Computed values

With r2SCAN+rVV10 with HSE06 band edges, we obtain for InNbO4(110) [P2/c] with a La2Zr2O7(110) [Fd-3m] overlayer a valence band offset of La2Zr2O7 with respect to InNbO4 of 0.354 eV and a conduction band offset of La2Zr2O7 with respect to InNbO4 of 1.03 eV.
With r2SCAN+rVV10 with HSE06 band edges, we obtain for Fm-3m KH(110) on C2/m Sb2AsS2(20-1) a valence band offset of KH with respect to Sb2AsS2 of -2.06 eV and a conduction band offset of KH with respect to Sb2AsS2 of 1.84 eV.
Calculations on CaO(100) [Fm-3m] with a SrTe(100) [Fm-3m] overlayer with r2SCAN+rVV10 with HSE06 band edges yield a valence band offset of SrTe with respect to CaO of 1.72 eV and a conduction band offset of SrTe with respect to CaO of -1.40 eV.
Calculations on Si(100) [Fd-3m] with a HgCdTe2(100) [P-4m2] [zincblende (110)] overlayer, lattice match 4 with r2SCAN+rVV10 with HSE06 band edges yield a valence band offset of HgCdTe2 with respect to Si of -0.199 eV and a conduction band offset of HgCdTe2 with respect to Si of -0.883 eV.